Simulation summary

With PBEsol, we obtain for InAl2GaAs2Sb2 (Pm, monoclinic) a volume of the unit cell (8 atoms) of 216.9 Å³.